[r2SCAN+U] LaAc3Fe4O12 (P42/mmc): total spin moment = 0.00 μB per formula unit
[revTPSS] L12 Cu3Ag: total magnetic moment = 0.00 μB/formula unit